When La2Ir3CuSi4 (P-4m2) is calculated with r2SCAN, the shear modulus is 46.5 GPa, the Young's modulus is 127 GPa, the Poisson ratio is 0.37, the density is 9.70 g/cm³, the hydrostatic bulk modulus is 157 GPa and the universal anisotropy index is 1.7.